Benchmark for BaU2O7 (I41/amd)

Formation energy. In the lab it is -3237.2 kJ/mol, or -3.3551 eV/atom (formation enthalpy, 298.15 K, solution calorimetry). Calculations give -3.32 eV/atom with r2SCAN+U, -3.404 eV/atom with r2SCAN+rVV10 and -3.376 eV/atom with DFT-r2SCAN.